DFT results

formula; space group; system; method; result
KRb₂SbSe₄; I4̄2m; 121Sb Mössbauer spectrum; r²SCAN+rVV10; "chemical isomer shift of antimony with respect to InSb 1.64 mm/s; Sb quadrupole interaction eQV_zz 0.09 mm/s; EFG Vzz (Sb) -0.21 ×10²¹ V/m²; ηQ(Sb) 0.00"
In₂Te₄Zn; I4̄; -; r²SCAN+rVV10; "EFG Vzz (Zn) -0.35 ×10²¹ V/m²; ηQ(Zn) 0.00; Zn quadrupolar coupling constant CQ (absolute value) 1.03 MHz; max. NQR freq. (Zn) 0.308 MHz; EFG Vzz (Te) -27.2 ×10²¹ V/m²; ηQ(Te) 0.40"
TlRuTeO6; P312; -; r²SCAN; computed band-gap energy 0.73 eV
LuFeC2; Amm2; -; r²SCAN + spin-orbit coupling; orbital moment of Fe for c-axis magnetisation 0.052 Bohr magnetons
Gd₂O₁₅W₄; P2₁/c; -; r²SCAN; absolute value of the spin moment μS at the Gd site (SOC included) 6.84 Bohr magnetons
MgZn7Se8; F-43m; Cr on Mg's site; HSE; PL band width W(300 K) for electron capture by the +1 state 0.32 eV
GePdSiV; Pmn2₁; at the lattice parameters of HfPdGeSi; HISS; magnetization M 0.75 μ_B/atom
GdY2Pd3In3; Amm2; -; r²SCAN; DOS at the Fermi level 0.67 per eV per atom